Ge4 Pb1 Si3 (space group R3m, No. 160), -0.75% biaxial strain in the (0001) plane by rev-vdW-DF2 → electronic density of states near the Fermi level (within about 0.2 eV) 0.147 states/eV per atom, strain energy 1.246 meV per atom, half-trace of the in-plane stress tensor (compression negative) -0.960 GPa
Cu2 Ga2 S1 Te3(110) surface (space group C2, No. 5), outermost layer Te, subsurface Ga, from the bulk band edges by hybrid DFT (HSE06) → surface ionization potential 5.27 eV
Cd5SeS4 (space group R3m), electrons by HSE06 + spin-orbit coupling → highest power factor normalised by the relaxation time at 300 K 1.6 ×10¹⁰ W/(m K² s), highest power factor normalised by the relaxation time at 600 K 4.4 ×10¹⁰ W/(m K² s), highest power factor normalised by the relaxation time at 900 K 8.2 ×10¹⁰ W/(m K² s)
Cr3 N1 (space group P6₃22, No. 182) by hybrid DFT (HSE06) → minimum optical phonon frequency ω_min at the Γ point (imaginary modes negative) -101.0 cm-1